Computed values

According to r2SCAN+U, FeV2O4 (Fd-3m) has a volume of the conventional unit cell (Z = 8) of 609.3 Å³ and a volume per atom of 10.88 Å³.
According to r²SCAN, LaZn2Ga2 (I4/mmm) has a volume of the conventional unit cell (10 atoms) of 195.3 Å³ and a volume per atom of 19.53 Å³.
At the r²SCAN level, ScAg2Au (I-4m2, #119) shows a volume of the conventional unit cell (Z = 2) of 144.1 Å³.
At the HSE level, BaMnCoP2 (I-4m2, #119) shows a volume of the conventional unit cell (Z = 2) of 175.8 Å³.
At the r²SCAN level, Pd8AuZn2 (C2/m, #12) shows a volume of the conventional unit cell of 326.6 Å³ and a number of formula units Z of 2.
According to r²SCAN, TaW3B4 (Pmm2, #25) has a volume of the conventional unit cell (Z = 1) of 84.40 Å³.
At the SevenNet-0 (machine-learned potential) level, HfTiN2 (Pmmn, #59) shows a volume of the conventional unit cell of 85.83 Å³, a number of atoms in the cell of 8 and a volume per atom of 10.73 Å³.
According to r2SCAN+SOC, Ba4Mg3Al (P4/mmm) has a volume of the conventional unit cell of 321.9 Å³, a number of atoms in the cell of 8 and a volume per atom of 40.24 Å³.
According to r²SCAN, U2Ga3Al (P6_3/mmc, #194) has a volume of the conventional unit cell of 229.2 Å³, a number of formula units Z of 2 and a volume per atom of 19.10 Å³.
According to r2SCAN+rVV10, D0a NbNi3 has a volume of the conventional unit cell (Z = 2) of 95.44 Å³.
According to PW91, Be12Pt (I4/mmm, #139) has a volume of the conventional unit cell of 217.7 Å³ and a number of formula units Z of 2.
At the r²SCAN level, H2Si4C4O (R-3m) shows a volume of the conventional unit cell (hexagonal axes) of 333.0 Å³, a number of formula units Z of 3 and a volume per atom of 10.09 Å³.
According to r²SCAN, Ta2VMn3 (P63/mmc) (remark: doubtful) has a volume of the conventional unit cell (Z = 2) of 168.6 Å³ and a volume per atom of 14.05 Å³.
According to GGA-PBEsol, CaBe2P2 (P-3m1, #164) has a volume of the conventional unit cell (Z = 1) of 77.95 Å³ and a volume per atom of 15.59 Å³.
According to r²SCAN, Ge6S3Se2Te (C2/m, #12) has a volume of the conventional unit cell of 547.5 Å³, a number of formula units Z of 2 and a volume per atom of 22.81 Å³.
At the MACE-MPA-0 (machine-learned potential) level, Li2BaSiSTeSe2 (Cm, #8) shows a volume of the conventional unit cell of 423.5 Å³ and a number of atoms in the cell of 16.
According to PET-OMat-S (machine-learned potential), TaCrC2 (P4/mmm) has a volume of the conventional unit cell (Z = 1) of 41.10 Å³.
According to HSE06+D3, β-arsenic telluride (R-3m, #166) has a volume of the conventional unit cell (hexagonal axes, 15 atoms) of 426.4 Å³ and a volume per atom of 28.43 Å³.
According to GGA-PBEsol, ScAgCuSn (F-43m, #216) has a volume of the conventional unit cell of 279.1 Å³ and a number of atoms in the cell of 16.
At the GGA-PBEsol level, Co7Ge (Fm-3m, #225) shows a volume of the conventional unit cell of 340.7 Å³ and a number of formula units Z of 4.
At the PET-OMat-S (machine-learned potential) level, ZrNb2C (P6_3/mmc, #194) shows a volume of the conventional unit cell of 132.5 Å³, a number of formula units Z of 2 and a volume per atom of 16.56 Å³.
At the GGA-PBEsol level, Hf4O (Pm-3m, #221) shows a volume of the conventional unit cell of 87.52 Å³ and a number of formula units Z of 1.
According to GGA-PBE, LuGaO3 (C2/m, #12) has a volume of the conventional unit cell of 263.2 Å³, a number of atoms in the cell of 20 and a volume per atom of 13.16 Å³.
At the r2SCAN+D3(BJ) level, Sn4S3Se4Te (P3m1) shows a volume of the conventional unit cell of 308.8 Å³ and a number of formula units Z of 1.